At the r2SCAN level, IrLa2O2P2Rh in P-4m2, #115 shows a shear modulus of 48.8 GPa, a Young's modulus of 127 GPa, a Poisson ratio of 0.30, a density of 7.95 g/cm³, a hydrostatic bulk modulus of 107 GPa and a universal anisotropy index of 0.27. According to r2SCAN, CuAu-ordered AlAs2Ga has a largest Pockels coefficient of 1.91 pm/V, a largest n3r of 58.0 pm/V and a largest n3r over the permittivity along the field of 4.94 pm/V. According to r²SCAN with HSE06 band edges, v(Mg) in wolframite-type MgMoO4 (remark: further charges may be stable) has a zero phonon line (electron capture at charge +2) of 2.35 eV, a relaxation energy (electron capture at charge +2) of 1.43 eV, an emission peak if radiative (electron capture at charge +2) of 0.91 eV and an emission width at 300 K (electron capture at charge +2) of 0.85 eV. At the r2SCAN level, Ga6Mg in P4/nbm, #125 shows a density of 5.61 g/cm³. At the r²SCAN+rVV10 level, non-crystalline Zn-doped Ga2O3 (5 cation % Zn) (remark: a learned potential made the glass) shows a density of 5.32 g/cm³. At the MS-PBEl level, N5NbY4 in I4, #79 shows a density of states within about 0.2 eV of the Fermi level of 0.279 states/eV per atom. According to r²SCAN+rVV10, CoSc6Te5 in C2/m has a volume of 24.6 Å³ per atom. According to r²SCAN+rVV10, Rb2PaI5Cl in I4mm has a band centre from the valence band top (filled shells, I 5p) of -2.81 eV, an electrons per atom (filled shells, Cl 3p) of 5.3 and a band centre from the valence band top (filled shells, Cl 3p) of -4.13 eV. According to r2SCAN, AlDyGe in Cmcm, #63 has an absorption of a small sphere in water (400 to 700 nm) of 11 μm²/μm³ and an absorption of a small sphere in water (700 to 1350 nm) of 4.4 μm²/μm³. At the optPBE-vdW level, Ba3S7Ti2 in I4/mmm, #139 (pressurized to 1 GPa) shows a density of states within about 0.4 eV of the Fermi level of 0.255 states/eV per atom. At the HSE06 level, F(O) in BrHK2O in P21/m, #11 shows a transition level above valence band (+1/-1) of 3.84 eV and a transition level below conduction band (+1/-1) of 1.33 eV. According to r2SCAN, the Ca6ClF2N3 (01-14) surface in P-3m1, #164 has a surface energy of 0.65 J/m².